Calculated properties

When Cs3Rb2NpF9 [P-3m1] is calculated with r²SCAN shifted to the HSE06 gap, the ordinary index no at 589 nm (E ⊥ c) is 1.44 and the RI at 589 nm (along c) is 1.45.

We ran r²SCAN+rVV10 shifted to the HSE06 gap on Ba2GeSe5 [P21/c] and found that its refractive index (589 nm, nearly ⊥ ab plane) is 2.65, its refractive index n along [010] at λ = 589 nm is 2.89 and its refractive index n at 8° from [100] (λ = 589 nm) is 2.96.

When KTl2PaF8 [I-4m2] is calculated with r²SCAN shifted to the HSE06 gap, the ordinary index no at 589 nm (E ⊥ c) is 1.71 and the RI at 589 nm (along c) is 1.70.

When Cs4AcO4 [C2/m] is calculated with r²SCAN+rVV10 shifted to the HSE06 gap, the 589 nm refractive index for polarization 51° off the c-axis is 0.52, the refractive index n along [010] at λ = 589 nm is 1.82 and the refractive index n at 18° from [100] (λ = 589 nm) is 1.83.

We ran r²SCAN shifted to the HSE06 gap with spin–orbit coupling on K2U3O8(IO3)4 [P-1] and found that its refractive index (589 nm, nearly ⊥ ab plane) is 1.85, its RI at 589 nm (vibration direction 29° from b) is 1.99 and its refractive index n at 30° from [100] (λ = 589 nm) is 2.01.

We ran r²SCAN+rVV10 shifted to the HSE06 gap on C16H20N2OS [P-1] and found that its 589 nm refractive index for polarization 45° off the c-axis is 1.67, its RI at 589 nm (vibration direction 30° from b) is 1.74 and its refractive index n at 50° from [100] (λ = 589 nm) is 1.93.

We ran r²SCAN+rVV10 shifted to the HSE06 gap on LiSc2Br6 [C2/c] and found that its refractive index n at 31° from [100] (λ = 589 nm) is 1.67, its 589 nm refractive index for polarization 42° off the c-axis is 1.93 and its refractive index n along [010] at λ = 589 nm is 4.03.

We ran r²SCAN shifted to the HSE06 gap on KBe2(BO3)F2 [R32] and found that its ordinary index no at 589 nm (E ⊥ c) is 1.48 and its RI at 589 nm (along c) is 1.44. In experiments on KBe2(BO3)F2 (R32), the refractive index is 1.478 (single crystal, at 632.8 nm, in the basal plane) and the refractive index is 1.401 (single crystal, at 589.3 nm, along c).

We ran r²SCAN+U shifted to the HSE06 gap on Cs2UCl5F [Cm] and found that its refractive index at 589 nm normal to the bc plane is 1.65, its refractive index n along [010] at λ = 589 nm is 1.67 and its RI at 589 nm (along c) is 1.67.

When NaH2PO2 [C2/m] is calculated with r²SCAN+rVV10 shifted to the HSE06 gap, the refractive index n along [010] at λ = 589 nm is 1.46, the refractive index (589 nm, nearly ⊥ ab plane) is 1.49 and the refractive index n at 3° from [100] (λ = 589 nm) is 1.51.